Calculated properties

Calculations on half-Heusler zirconium nickel tin (F-43m) (using the r²SCAN-relaxed structure) with r2SCAN with independent particles and HSE06's gap, where absorption reaches 1 per μm (remark: by direct transitions alone, 0.66 eV above the indirect gap) yield a calculated optical gap of 1.24 eV. Experimentally, ZrNiSn (F-43m) has a band gap of 0.66 eV (half-Heusler, single crystal, ARPES).